Calculated properties

| Crystal | Symmetry | Functional | Result |
|---|---|---|---|
| Hf2BN | Fd-3m, cubic | DFT-r2SCAN | density 12.43 g/cm^3; decomposition energy ΔEd (compound minus competing phases) 97 meV/atom; cohesion energy 7.24 eV/atom; density of states at the Fermi energy 0.18 per eV per atom |
| Ca3SeTe2 | P-6m2 | PBEsol+D3(BJ) | reciprocal of the direction-averaged inverse hole effective mass 0.411 mₑ |
| HfIrAu | P63/mmc | DFT-PBE | total magnetic moment per atom 0.00 Bohr magnetons per atom |
| NiMnCa2O6 | P4/mmm, tetragonal | RPBE | calculated Eg 0.00 eV |